{"compound": "BaPm2F8", "space_group": "C2/m, monoclinic", "method": "r²SCAN shifted to the HSE06 gap", "remark": "4f levels left out", "energy at which direct absorption first reaches 1 per micrometre [eV]": 9.41, "computed optical absorption onset relative to Eg [eV]": 0.17, "energy at which direct absorption first reaches 10 per micrometre [eV]": 10.25, "589 nm absorption coefficient due to k-conserving transitions [per μm]": 0.00, "ideal solar cell efficiency for a 0.5 μm thick absorber with direct absorption only [%]": 0.0}
{"compound": "Mg14FeCrO16", "space_group": "Pmmm", "method": "r²SCAN+U", "volume [Å3/atom]": 9.5}
{"compound": "CsK2MnSe4", "space_group": "I-42m, tetragonal", "system": "magnetic configuration: parallel", "method": "DFT-PBEsol", "cell parameter a [Å]": 8.037, "cell length c [Å]": 8.777, "density [g cm⁻³]": 3.409, "⟨dNN⟩ [Å]": 2.638}
{"compound": "Tl2SiS3", "space_group": "P-1, triclinic", "system": "Pb_Tl defect, atomic position 2i: 0.31, 0.26, 0.61", "method": "r²SCAN+rVV10 with HSE06 band edges", "(+/0) thermodynamic transition level above the valence band edge [eV]": 2.18, "(+/0) thermodynamic transition level below the conduction band edge [eV]": 0.46, "(0/-) thermodynamic transition level above the valence band edge [eV]": 2.32, "(0/-) thermodynamic transition level below the conduction band edge [eV]": 0.32}
{"compound": "α-quartz GeO2", "space_group": "P3121, trigonal", "system": "Al_Ge-N_O pair", "method": "PBE0", "pairing energy (positive = bound) for Al_Ge⁰ + N_O⁺ -> (Al_Ge–N_O)⁺ [eV]": 1.98, "pairing energy (positive = bound) for Al_Ge⁰ + N_O⁰ -> (Al_Ge–N_O)⁰ [eV]": 1.17, "pairing energy (positive = bound) for Al_Ge⁻ + N_O⁰ -> (Al_Ge–N_O)⁻ [eV]": -0.34, "pairing energy (positive = bound) for Al_Ge⁻ + N_O⁻ -> (Al_Ge–N_O)²⁻ [eV]": -1.23}
{"compound": "RbPuTe4", "space_group": "P4/nbm", "method": "r²SCAN+rVV10", "density of states effective mass for electrons [m_0]": 5.8, "CB effective density of states at 300 K [cm^-3]": 3.5e+20, "ΔE to next CB (same spin) [eV]": 0.00, "mh* [m_0]": 5.8, "mh* (DOS) [m_0]": 7.7, "effective density of states at the valence band edge at 300 K [cm^-3]": 5.4e+20}
{"compound": "a-Si90N10 (mass density 2.432 g cm⁻³)", "method": "r²SCAN+rVV10", "remark": "a learned potential made the glass; this method failed its lab check; its conductivities tend to be low", "Allen–Feldman thermal conductivity κAF at T = 600 K [W m-1 K-1]": 0.819}
{"compound": "Sc2SbS", "space_group": "R-3m, rhombohedral", "method": "DFT-r2SCAN", "volume [Å3/atom]": 21.3}
{"compound": "NiLi7", "space_group": "Fm-3m, cubic", "method": "DFT-r2SCAN", "density [g cm⁻³]": 1.367, "⟨dNN⟩ [Å]": 2.846, "cell parameter a [Å]": 8.049, "mean distance d_avg of the 12 nearest atoms from the Li site [Å]": 2.846}
{"compound": "In6TeO12", "space_group": "R-3, rhombohedral", "system": "holes in the valence band", "method": "HSE06+SOC", "remark": "The holes are so heavy that they may hop rather than move in bands, which the calculation assumes", "peak thermoelectric power factor per relaxation time at 300 K [×10¹⁰ W/(m K² s)]": 9.8, "peak thermoelectric power factor per relaxation time at 600 K [×10¹⁰ W/(m K² s)]": 14, "peak thermoelectric power factor per relaxation time at 900 K [×10¹⁰ W/(m K² s)]": 17}
{"compound": "Ti4GaSiC2", "space_group": "P-6m2, hexagonal", "method": "DFT-r2SCAN", "product of resistivity and electron mean free path along the least favourable axis [×10⁻¹⁶ Ω m²]": 25.7}
{"compound": "BPN3H9", "space_group": "P21/c, monoclinic", "method": "r²SCAN+rVV10", "K/G": 1.86, "longitudinal sound velocity [km s⁻¹]": 3.95, "shear wave velocity [km s⁻¹]": 2.21, "Debye-averaged speed of sound [km s⁻¹]": 2.46, "θ_Debye [K]": 355, "minimum lattice thermal conductivity κ_min [W m-1 K-1]": 1.1}
{"compound": "β-Ga2Se3", "space_group": "Cc, monoclinic", "method": "AM05", "computed minimum direct band gap [eV]": 1.14, "lab value": "band gap = 1.98 eV (β, 300 K, electrical)"}
{"compound": "BaSrGaGeN", "space_group": "P21/m, monoclinic", "method": "r²SCAN+rVV10", "root mean square displacement (RMSD) of Ba along the crystallographic a axis at 298 K [Å]": 0.090, "Ba rms displacement from equilibrium along b, ⟨u_b²⟩^(1/2), at 298 K [Å]": 0.101, "Ba c-axis RMS displacement at 298 K [Å]": 0.098, "root mean square displacement (RMSD) of Sr along the crystallographic a axis at 298 K [Å]": 0.110, "Sr rms displacement from equilibrium along b, ⟨u_b²⟩^(1/2), at 298 K [Å]": 0.100, "Sr c-axis RMS displacement at 298 K [Å]": 0.095}
{"compound": "alpha-ZnAl2S4", "method": "r²SCAN shifted to the HSE06 gap", "energy at which direct absorption first reaches 10 per micrometre [eV]": 5.00, "589 nm absorption coefficient due to k-conserving transitions [per μm]": 0.00, "ideal solar cell efficiency for a 0.5 μm thick absorber with direct absorption only [%]": 0.8}
{"compound": "Mg2Pd8Ag", "space_group": "C2/m, monoclinic", "method": "DFT-r2SCAN", "R at λ = 450 nm [%]": 55, "R at λ = 550 nm [%]": 61, "R at λ = 633 nm [%]": 63, "R at λ = 650 nm [%]": 63}
{"compound": "In8As7P", "space_group": "F-43m, cubic", "method": "r²SCAN+rVV10", "indium phonon band centre [1/cm]": 121, "arsenic phonon band centre [1/cm]": 174, "phosphorus phonon band centre [1/cm]": 278}
{"compound": "Sc4TaN5", "space_group": "C2/m, monoclinic", "system": "(31-2) surface", "method": "the study of adsorption in HSE06+D4 (starting from r²SCAN's structures)", "O* adsorption energy ΔE_ads (hybrid DFT, HSE06+D4) [eV]": -1.133}
{"compound": "Ru(10-10)/ML MoSi2N4 junction", "method": "r²SCAN+rVV10", "unrelaxed W_sep [J/m²]": 0.568, "vertical separation dz at the interface [Å]": 2.734, "WF of the contact [eV]": 4.884, "ΔE_vac on adding the sheet [eV]": -1.230}
{"compound": "LaHfTaO6", "space_group": "P-31c, trigonal", "system": "holes in the valence band", "method": "HSE06+SOC", "Seebeck coefficient S at T = 900 K and doping concentration 1e+18 cm⁻³ [uV/K]": 822, "Seebeck coefficient S at T = 900 K and doping concentration 1e+19 cm⁻³ [uV/K]": 624, "Seebeck coefficient S at T = 900 K and doping concentration 1e+20 cm⁻³ [uV/K]": 426, "Seebeck coefficient S at T = 900 K and doping concentration 1e+21 cm⁻³ [uV/K]": 231}
{"compound": "Zn2Sn2As3P", "space_group": "P-3m1, trigonal", "method": "r²SCAN+rVV10", "volume [Å3/atom]": 22.2}
{"compound": "Ti6GeSb", "space_group": "Amm2, orthorhombic", "system": "(1+1) SL", "method": "DFT-HSE06", "computed energy gap [eV]": 0.00}
{"compound": "ZrH2(101)/Ni(100) interface", "method": "r²SCAN+rVV10", "work of separation per unit area [J/m²]": 3.53, "minimum interfacial distance [Å]": 1.69, "contact potential difference [eV]": -1.31}
{"compound": "CuGaRhO4", "space_group": "P4122, tetragonal", "method": "DFT-r2SCAN", "K0 [GPa]": 180}